formula	space group	method	N(E_F) [per eV per atom]
MgAgAl	Imma	r2SCAN	0.21
Y4GaGe3	Pmm2	r2SCAN	0.52
La₄O (lanthanum oxide)	Pm3̄m	r²SCAN+rVV10	1.07
Mg-Rh-Zn compound MgRh₂Zn₃	P2₁/m	r2SCAN	0.38
Sr-Ca-Pd-Zn compound SrCaPdZn	R3m	r²SCAN+rVV10	0.53
Zr4CON2	P2/m	r2SCAN	0.28
Ti₅NiSb₂ (titanium nickel antimonide)	I4/mcm	r2SCAN	0.90
Mg-Ir-Ga compound Mg₂Ir₂Ga	Immm	r2SCAN	0.33